MgZr₄N₆ (P1̄) was studied in r²SCAN, where its unit cell volume (22 atoms) equals 283.1 Å³ and its volume per atom equals 12.87 Å³.
BaCo2(PO4)2 (P-3) was studied in r2SCAN+U, where its unit cell volume equals 200.3 Å³ and its number of formula units Z equals 1.
CaGd₂Se₄ (Pnma) was studied in PBE+U, where its volume of the conventional unit cell equals 782.6 Å³ and its number of formula units Z equals 4.
Within vdW-DF3-opt2, Pb3Ta2SeS3 (R3m) is found to have a volume of the unit cell (hexagonal axes, Z = 3) of 628.0 Å³.
SrPdC₃ (P6/mmm) was studied in r²SCAN, where its unit cell volume equals 150.2 Å³ and its number of atoms in the cell equals 10.
Within r²SCAN, CoPdAl₂ (P4/mmm) is found to have a unit cell volume of 51.44 Å³, a number of atoms in the cell of 4 and a volume per atom of 12.86 Å³.
NaZn₄Sb₃ (P6₃/mmc) was studied in r²SCAN, where its unit cell volume equals 398.7 Å³, its number of formula units Z equals 2 and its volume per atom equals 24.92 Å³.
Within r2SCAN+D3(BJ)-ATM, MgTiAu₂Si₂ (P6̄m2) is found to have a unit-cell volume of 99.25 Å³ and a number of formula units Z of 1.
AlSn₂Se₅F (P2/m) was studied in r2SCAN+rVV10, where its unit cell volume equals 1771 Å³, its number of atoms in the cell equals 72 and its volume per atom equals 24.60 Å³.
Within GGA-PBEsol, TiPtRu₂Si₄ (Pm) is found to have a conventional cell volume of 113.0 Å³, a number of formula units Z of 1 and a volume per atom of 14.13 Å³.
Mn₂InGa (P4/mmm) was studied in SCAN+rVV10 (remark: doubtful), where its unit cell volume equals 62.68 Å³ and its number of atoms in the cell equals 4.
Li₂Cr₆AgO₁₂ (P3̄) was studied in PBE+U, where its volume of the unit cell equals 211.7 Å³, its number of atoms in the cell equals 21 and its volume per atom equals 10.08 Å³.
Within GGA-PBEsol, KScSe2 (R-3m) is found to have a conventional cell volume (hexagonal axes) of 303.2 Å³ and a number of atoms in the cell of 12.
AgScSnSe3 (Pnma) was studied in r2SCAN+rVV10, where its unit cell volume (Z = 4) equals 589.7 Å³ and its volume per atom equals 24.57 Å³.
Within PBE+D3(BJ), TlInS₃ (R3m) is found to have a volume of the conventional unit cell (hexagonal axes, 15 atoms) of 337.0 Å³.
Tl2HgSnTe4 (I-42m) was studied in r2SCAN+rVV10, where its volume of the conventional unit cell equals 520.8 Å³ and its number of formula units Z equals 2.
Within GGA-PBEsol, V3Mo2Cr4 (P-3m1) is found to have a volume of the conventional unit cell of 113.8 Å³ and a number of formula units Z of 1.
C₁₀H₁₆O₅ (P1) was studied in r2SCAN+rVV10, where its unit cell volume (31 atoms) equals 249.2 Å³.
MnFe₄Ga (P3m1) was studied in r²SCAN, where its cell volume V equals 72.18 Å³ and its number of atoms in the cell equals 6.
CdPb3Se2Te2 (R3m) was studied in GFN1-xTB (tight binding), where its cell volume (hexagonal axes, Z = 3) equals 663.5 Å³.
AlGeO3 (P-3) was studied in HSE06, where its volume of the unit cell equals 229.2 Å³, its number of atoms in the cell equals 20 and its volume per atom equals 11.46 Å³.
Within PET-OMat-S (machine-learned potential), RuCu₂Al₃ (P3̄m1) is found to have a unit cell volume of 80.06 Å³, a number of formula units Z of 1 and a volume per atom of 13.34 Å³.
CdBeO₂ (I4̄2d) was studied in r²SCAN, where its cell volume V (16 atoms) equals 165.6 Å³.
PtNi (Pmmn) was studied in EAM (force field), where its unit cell volume (Z = 2) equals 50.75 Å³ and its volume per atom equals 12.69 Å³.
Within r²SCAN, RbK(BrO₃)₂ (R3m) is found to have a volume of the conventional unit cell (hexagonal axes) of 524.4 Å³ and a number of formula units Z of 3.
ScSbTe₃ (P3m1) was studied in HSE06+D3, where its conventional cell volume (Z = 1) equals 147.1 Å³.
Within r2SCAN+rVV10, BiOBr (Pnma) is found to have a cell volume V (Z = 4) of 260.6 Å³.
Within r2SCAN+rVV10, CdIn₂Cl₆ (P312) is found to have a cell volume of 261.6 Å³, a number of formula units Z of 1 and a volume per atom of 29.07 Å³.
Within r2SCAN+rVV10, Cu₂CaSnSSe₃ (Cm) is found to have a volume of the conventional unit cell of 390.5 Å³ and a number of formula units Z of 2.
NbRuMo₂ (Fm3̄m) was studied in PET-OMat-S (machine-learned potential), where its cell volume equals 254.6 Å³ and its number of atoms in the cell equals 16.
Within r²SCAN, PdAu₂Bi (Pmmn) is found to have a volume of the unit cell (Z = 2) of 158.4 Å³ and a volume per atom of 19.80 Å³.
Within r²SCAN, Sr₂AgF₇ (C2/c) is found to have a volume of the unit cell of 1158 Å³, a number of formula units Z of 8 and a volume per atom of 14.48 Å³.